DFT results

Pa2Ru2Sn (space group I4/mmm) / DFT (r2SCAN) / total spin moment: 0.00 μB per formula unit
Fe5O4S (space group P6_3/mmc) / DFT (r2SCAN) / net magnetic moment: 0.00 μB/formula unit
Ca3O4Sr (space group R-3m) / hybrid DFT (HSE06) / magnetic moment: 0.00 μB per formula unit
Mg5Sn3(CN2)2N6 (space group R-3m) / DFT (r2SCAN) / magnetic moment: 0.00 μB/formula unit
AgCr3N (space group P-4m2) / DFT-PBE / magnetic moment per formula unit: 0.00 μB
CoH6MoO6 (space group P1) / r2SCAN+U+rVV10 / total spin moment: 3.00 μB per formula unit
w-BN (space group P63mc) / r2SCAN+D4 / total spin moment: 0.00 μB/formula unit
Cu3Mg3Ni2Sb3 (space group P3m1) / DFT (r2SCAN) / total spin moment per formula unit: 0.00 μB